Computed values

r2SCAN run on LaCo2Cu in Pmmn finished: free-carrier plasma frequency = 2.60 eV, square root of the mean-square Fermi velocity = 3.12 ×10⁵ m/s, interconnect figure of merit ρλ = 25.6 ×10⁻¹⁶ Ω m², minimum plasma frequency = 1.30 eV, max. plasma freq. = 3.48 eV, product of resistivity and electron mean free path along the most favourable axis = 16.2 ×10⁻¹⁶ Ω m²
r2SCAN+rVV10 run on CaRhSb2 in R3m finished: free-carrier plasma frequency = 3.52 eV, square root of the mean-square Fermi velocity = 5.37 ×10⁵ m/s, interconnect figure of merit ρλ = 22.5 ×10⁻¹⁶ Ω m², minimum plasma frequency = 2.65 eV, max. plasma freq. = 3.88 eV, product of resistivity and electron mean free path along the most favourable axis = 18.1 ×10⁻¹⁶ Ω m²
r2SCAN+rVV10 run on La5RhS4 in I4/mmm finished: free-carrier plasma frequency = 3.37 eV, square root of the mean-square Fermi velocity = 4.23 ×10⁵ m/s, interconnect figure of merit ρλ = 20.5 ×10⁻¹⁶ Ω m², minimum plasma frequency = 2.36 eV, max. plasma freq. = 3.78 eV, product of resistivity and electron mean free path along the most favourable axis = 16.8 ×10⁻¹⁶ Ω m²
r2SCAN run on Fe6CoRu in R-3m finished: free-carrier plasma frequency = 3.32 eV, square root of the mean-square Fermi velocity = 3.27 ×10⁵ m/s, interconnect figure of merit ρλ = 17.1 ×10⁻¹⁶ Ω m², minimum plasma frequency = 3.06 eV, max. plasma freq. = 3.44 eV, product of resistivity and electron mean free path along the most favourable axis = 16.3 ×10⁻¹⁶ Ω m²